According to LDA, tetragonal CaPbF4 (P4/mmm, #123) has a unit cell volume of 86.44 Å³, a number of atoms in the cell of 6 and a volume per atom of 14.41 Å³.